DFT results

K₄CuZn₃F₁₂ (I4/mmm, tetragonal) was studied in r²SCAN+U, where its magnetization M equals 0.05 μ_B/atom.
Within r²SCAN+rVV10, SrThAsN (F4̄3m, cubic) is found to have a magnetization M of 0.00 μ_B/atom.
The (010) surface of EuIrSn2 (Cmcm) (11.0 Å film) was studied in DFT-PBEsol, where its magnetization M equals 1.72 μ_B/atom.
Within r²SCAN+rVV10, chlorotrifluoromethane (CClF₃) (R3m, rhombohedral) is found to have a magnetization M of 0.00 μ_B/atom.
Sc₄SiBiTe₂ (R3̄m, rhombohedral) was studied in DFT-r2SCAN, where its magnetization M equals 0.00 μ_B/atom.
Hf4MnPd3 (P4/mmm) was studied in DFT-r2SCAN, where its magnetization M equals 0.00 μ_B/atom.
La₈CoNi₂Rh (P2/m, monoclinic) was studied in DFT-r2SCAN, where its magnetization M equals 0.03 μ_B/atom.
Within DFT-HSE06, W₉O₂₅ (P2/m, monoclinic) is found to have a magnetization M of 0.05 μ_B/atom.
CuMg₂IrO₆ (P2₁/c, monoclinic) was studied in r²SCAN+U, where its magnetization M equals 0.00 μ_B/atom.
Cs₃Mg₂PuCl₉ (P3̄m1, trigonal) was studied in r²SCAN+rVV10, where its magnetization M equals 0.40 μ_B/atom.
Within DFT-r2SCAN, Ti₄Pd₅Al (Pmmm, orthorhombic) is found to have a magnetization M of 0.00 μ_B/atom.
Within DFT-r2SCAN, V₄CSe₅ (C2/m, monoclinic) is found to have a magnetization M of 0.00 μ_B/atom.
RhAsSe (P2₁3, cubic) was studied in r²SCAN+rVV10, where its magnetization M equals 0.00 μ_B/atom.
Li₃OsBr₈ (C222, orthorhombic) was studied in r²SCAN+rVV10, where its magnetization M equals 0.00 μ_B/atom.
Ca₂Sc₂O₅ (Pbam, orthorhombic) was studied in DFT-r2SCAN, where its magnetization M equals 0.00 μ_B/atom.
Ta₂BS (P6₃/mmc, hexagonal) was studied in DFT-r2SCAN, where its magnetization M equals 0.00 μ_B/atom.